First-principles data

We ran DFT (r2SCAN) on Co2P2O7 in C2/m and found that its total spin moment is 0.00 μB per formula unit.
When Bi2 Ge2 Te5 in P-3m1 is calculated with DFT (r2SCAN), the total spin moment is 0.00 μB per formula unit.
We ran DFT (LDA) on C1b MnPtSb and found that its total spin moment is 4.00 μB per formula unit.
When K1 Mo4 O8 in I4/m is calculated with r2SCAN+U+rVV10, the total spin moment is 9.00 μB per formula unit.
When YbCl2 in Pnnm is calculated with DFT (r2SCAN), the total spin moment is 0.00 μB per formula unit.
When As4 Ho2 Mg1 Zr1 in P4/mmm is calculated with DFT (r2SCAN) (remark: 4f moments left out), the total spin moment is 0.00 μB per formula unit.
We ran DFT (r2SCAN) on B4 Ca1 Mg1 Rh4 in F222 and found that its total spin moment is 0.00 μB per formula unit.
When La1 Mn12 in I-4m2 is calculated with DFT (r2SCAN), the total spin moment is 0.00 μB per formula unit.
When B3 Cd4 Gd1 O10 in Cm is calculated with revPBE+D3 (remark: in its own antiferromagnetic order), the total spin moment is 0.00 μB per formula unit.
We ran DFT (r2SCAN) on Al1 Pd1 Pu1 in Imma and found that its total spin moment is 0.00 μB per formula unit.
We ran DFT (r2SCAN) on nickel tungstate (NiWO4) in P21/c and found that its total spin moment is 0.00 μB per formula unit.
When Pt5 Si1 Ti1 in P4/mmm is calculated with DFT (r2SCAN), the total spin moment is 0.00 μB per formula unit.
We ran DFT (r2SCAN) on HfPt3 in R-3m and found that its total spin moment is 0.00 μB per formula unit.
When ErS in Fm-3m is calculated with SCAN+rVV10 (remark: not the ground state), the total spin moment is 2.45 μB per formula unit.
When Au3 Cs1 S2 in P-3m1 is calculated with r2SCAN+rVV10, the total spin moment is 0.00 μB per formula unit.
When Hf2 Pd1 in I4/mmm is calculated with DFT (PBE), the total spin moment is 0.00 μB per formula unit.